Calculated properties

Formula, Space group, Method, Result
TlYTe₄, "P4/nbm, tetragonal", r²SCAN+rVV10, cell volume 394.9 Å³; number of formula units Z 2; volume per atom 32.91 Å³
Na₉Ga₄, "Cmcm, orthorhombic", DFT (PBEsol), cell volume 1343 Å³; number of atoms in the cell 52; volume per atom 25.82 Å³